Task: estimate the DFT (r2SCAN) result for BaBi2 (P21/m).
Answer: total magnetic moment per atom 0.0 μB/atom

Q: What does DFT (r2SCAN) give for CsCl-type AuMg?
A: The total magnetic moment per atom is 0.0 μB/atom.

Task: estimate the DFT (r2SCAN) result for Pd<sub>2</sub>LaO<sub>6</sub> (P-31m).
Answer: total magnetic moment per atom 0.1 μB/atom

Task: estimate the DFT (r2SCAN) result for CoMg<sub>2</sub>H<sub>6</sub> (Fm-3m) (remark: the magnetic order is undecided).
Answer: total magnetic moment per atom 0.1 μB/atom

Q: What does HSE06+D3 give for Lu2Po2S (R-3m)?
A: The total magnetic moment per atom is 0.0 μB/atom.

Task: estimate the DFT (r2SCAN) result for BaLiP<sub>7</sub> (P-1).
Answer: total magnetic moment per atom 0.0 μB/atom

Task: estimate the DFT (r2SCAN) result for TaK<sub>3</sub>O<sub>4</sub> (Pmn2<sub>1</sub>).
Answer: total magnetic moment per atom 0.0 μB/atom

Q: What does DFT (r2SCAN) give for molybdomenite (lead selenite)?
A: The total magnetic moment per atom is 0.0 μB/atom.